CaFeO₂ (P4̄2₁m) by PBEsol+DMFT at 600 K, paramagnetic → max. local √⟨m_z²⟩ (DMFT) 3.84 Bohr magnetons, maximum single-axis long-lived local moment of the paramagnetic phase from DMFT 3.8 Bohr magnetons, PM-phase electronic gap within DMFT 2.0 eV
BaYMn2O6 (C2/m) by PBEsol+DMFT at 600 K, paramagnetic → max. local √⟨m_z²⟩ (DMFT) 3.59 Bohr magnetons, maximum single-axis long-lived local moment of the paramagnetic phase from DMFT 3.4 Bohr magnetons, calculated paramagnetic-phase band gap from dynamical mean-field theory 0.0 eV
FeNa₂O₃ (P1̄) by PBEsol+DMFT at 600 K, paramagnetic → max. local √⟨m_z²⟩ (DMFT) 3.98 Bohr magnetons, maximum single-axis long-lived local moment of the paramagnetic phase from DMFT 3.9 Bohr magnetons, PM-phase electronic gap within DMFT 0.8 eV
CoCrLi₂O₄ (Imma) by PBEsol+DMFT at 600 K, paramagnetic → max. local √⟨m_z²⟩ (DMFT) 3.73 Bohr magnetons, maximum single-axis long-lived local moment of the paramagnetic phase from DMFT 3.7 Bohr magnetons, PM-phase electronic gap within DMFT 2.1 eV
KMnNaO₂ (Cccm) by PBEsol+DMFT at 600 K, paramagnetic → max. local √⟨m_z²⟩ (DMFT) 4.79 Bohr magnetons, maximum single-axis long-lived local moment of the paramagnetic phase from DMFT 4.8 Bohr magnetons, PM-phase electronic gap within DMFT 2.4 eV